ZrSSe (P3m1, #156) by LDA → unit cell volume (Z = 1) 66.61 Å³, volume per atom 22.20 Å³
CaHgSn (P6₃mc, #186) by r2SCAN → unit cell volume (6 atoms) 158.0 Å³
Eu₅Nb₄TcO₂₀ (C2/c, #15) by r2SCAN → unit cell volume 1566 Å³, number of formula units Z 4
SnGe12C3 (Pm) by PET-OMat-S (machine-learned potential) → unit cell volume 312.8 Å³, number of atoms in the cell 16
Cd₃Pb₃S₂Se₄ (P3m1, #156) by r2SCAN → unit cell volume 388.2 Å³, number of atoms in the cell 12
KScHg₂F₈ (Cm, #8) by PET-MAD-S 1.6 (machine-learned potential) → unit cell volume (24 atoms) 492.9 Å³
NbNi2Sn (Fm-3m) by PBEsol → unit cell volume (16 atoms) 229.1 Å³, volume per atom 14.32 Å³
Li₅ScO₄ (P2/m, #10) by r2SCAN → unit cell volume 87.60 Å³, number of formula units Z 1
MnFe₃B₄ (C2/c, #15) by PBEsol → unit cell volume (Z = 4) 250.0 Å³
Y₂CoNi₉ (Immm, #71) by r2SCAN → unit cell volume 319.4 Å³, number of formula units Z 2, volume per atom 13.31 Å³
CsRbPtH₂ (R3m, #160) by r²SCAN+rVV10 → unit cell volume (hexagonal axes, Z = 3) 442.5 Å³
RbLuYSbO₆ (C2, #5) by r²SCAN0 → unit cell volume 1940 Å³, number of formula units Z 12
CaAl2SiO6 (P2/c) by r2SCAN → unit cell volume (Z = 4) 422.0 Å³, volume per atom 10.55 Å³
WMo (Cmme) by PBE → unit cell volume (8 atoms) 127.9 Å³
Zr₂TiSi₂ (P4/mbm, #127) by r2SCAN → unit cell volume (10 atoms) 177.7 Å³, volume per atom 17.77 Å³
Pt₄S (P4̄2₁c, #114) by PET-OMat-S (machine-learned potential) → unit cell volume 156.1 Å³, number of formula units Z 2
FeNi2 (I4/mmm) by EAM (force field) → unit cell volume 66.87 Å³, number of atoms in the cell 6
HgSnAs2 (I-42d) by PET-OMAD-S (machine-learned potential) → unit cell volume (16 atoms) 449.9 Å³
C₂H₅NaO₆P₂Zn (P2₁/c, #14) by r²SCAN+rVV10 → unit cell volume (Z = 4) 714.0 Å³
ZrTiSi2 (Pmn21) by PET-MAD-S 1.6 (machine-learned potential) → unit cell volume 130.2 Å³, number of formula units Z 2
Hf3Pd4Si4 (Immm) by r2SCAN → unit cell volume 348.9 Å³, number of atoms in the cell 22
Ti2W3N6 (P63/mcm) by r2SCAN → unit cell volume 226.8 Å³, number of atoms in the cell 22
NbRuRhCo (Pmmm, #47) by PET-OMat-S (machine-learned potential) → unit cell volume 55.88 Å³, number of formula units Z 1
ZrTaNi₄Te₆ (Pm, #6) by r²SCAN+rVV10 → unit cell volume (Z = 1) 281.0 Å³